Calculated properties

With DFT (r2SCAN), we obtain for Y3MnNi8 (No. 160) an Y 4d PDOS at EF (states/eV/Y atom) of 0.32, a Mn 3d PDOS at EF (states/eV/Mn atom) of 0.22 and a Ni 3d PDOS at EF (states/eV/Ni atom) of 0.55.